compound  symmetry  theory  result
CuPt7Ge2  Cm  GGA-PBEsol  cell volume V 311.7 Å³; number of atoms in the cell 20; volume per atom 15.58 Å³
Al2ZnGeN4  I-42m  r²SCAN+D4  volume of the conventional unit cell (Z = 2) 172.5 Å³
scheelite-type HfSiO4  -  GGA-PBE  unit-cell volume 237.0 Å³; number of formula units Z 4
CdSr2As2  Cmc2_1  r²SCAN+rVV10  cell volume V (Z = 4) 570.2 Å³
CoSrSeO6  C2  r²SCAN+U  volume of the conventional unit cell 221.8 Å³; number of formula units Z 2; volume per atom 12.32 Å³
hexagonal Laves phase Os2Y  -  r²SCAN  unit cell volume (12 atoms) 214.6 Å³
Rh6TaSb  Pmmn  r²SCAN  cell volume V (Z = 2) 236.8 Å³; volume per atom 14.80 Å³
Ni4CoFe3  C2/m  EAM (force field)  volume of the unit cell (Z = 2) 179.5 Å³; volume per atom 11.22 Å³
YIF8  P1  r²SCAN+rVV10  conventional cell volume (Z = 2) 382.4 Å³; volume per atom 19.12 Å³
Pu2O3  P-3m1  TM  unit cell volume 71.34 Å³; number of atoms in the cell 5
Fe2CoAu  Pmmm  GGA-PBE  volume of the conventional unit cell 53.06 Å³; number of atoms in the cell 4; volume per atom 13.26 Å³
RuHfY2  Pnma  SCAN  unit cell volume 393.8 Å³; number of atoms in the cell 16
Al2Mg3Si3O12 garnet  -  vdW-DF-cx  volume of the conventional unit cell (Z = 8) 1520 Å³; volume per atom 9.500 Å³
SrSiAs2  I-42d  r²SCAN  conventional cell volume (Z = 4) 407.4 Å³
wurtzite CuH  -  GGA-PBE  cell volume V (4 atoms) 32.44 Å³
ReNb2Hf  Fm-3m  r²SCAN  unit cell volume (Z = 4) 280.3 Å³; volume per atom 17.52 Å³